Computed values

r2SCAN meta-GGA run on hexagonal C2CdGaNb4 (space group P-6m2, hexagonal), in the unit cell of Nb4InGaC2 finished: avg. NN distance r_NN = 2.366 Å, mean bond length between the Cd site and its 12 nearest neighbours = 3.112 Å
r2SCAN+rVV10 run on BaGeS3 (space group P21/c), (100) surface finished: γ_surf = 0.37 J/m2
HSE06 + SOC run on monoclinic BaGaO5Sb (space group C2/c, monoclinic), electron transport finished: thermopower S with 1e+18 carriers/cm³ at 600 K = -444 uV/K, thermopower S with 1e+19 carriers/cm³ at 600 K = -251 uV/K, thermopower S with 1e+20 carriers/cm³ at 600 K = -92 uV/K
LAK run on hexagonal AlTa (space group P-6m2, hexagonal) finished: average volume per atom = 17.5 A^3/atom
revPBE+D3 run on MgCr2O4 (space group Cmcm) (remark: in its own antiferromagnetic order) finished: net magnetic moment μ = 0.00 μ_B/atom
r2SCAN-L run on BiAlO3 (space group Cm) finished: average volume per atom = 11.9 A^3/atom
r2SCAN shifted to the HSE06 gap run on rhombohedral F12Hf3K2O (space group R-3m, rhombohedral) finished: long-wavelength limit of the optical refractive index n_∞ = 1.56, clamped-ion dielectric permittivity ε(∞) = 2.43, n(589 nm) = 1.57, optical anisotropy Δn in the long-wavelength limit = 0.008, birefringence (λ = 589 nm) = 0.008, Abbe's number = 86
r2SCAN+rVV10 run on SiTe2 (01-11) [P-3m1] with a RuO2 (100) [P4_2/mnm] overlayer finished: work of interfacial separation = 1.34 J/m2, shortest nearest-neighbor distance across the interface = 1.63 Å, contact potential difference V_CPD = 1.07 eV